crystal & space group & method & result \\
\hline
tetragonal ordered CdTe$_{0.5}$Se$_{0.5}$ & #122 & r2SCAN, harmonic & upper-to-lower edge frequency ratio of the lowest phonon band gap (r2SCAN, 1 if no gap) 1.05; ZPVE (r²SCAN) 20.5 meV atom⁻¹; vibrational entropy S$_{vib}$ at 298 K (r2SCAN) 91.0 J/(mol K) \\
tetragonal Cu$_{3}$MnPt$_{4}$ & #139 & r²SCAN & E_above_hull 7 meV atom⁻¹; atomization energy per atom 5.04 eV atom⁻¹; Fermi-level density of states 0.41 per eV per atom; bare Sommerfeld coefficient 7.84 mJ/(mol K²); density ρ 15.48 g/cm^3; formation energy with SOC -0.313 eV atom⁻¹ \\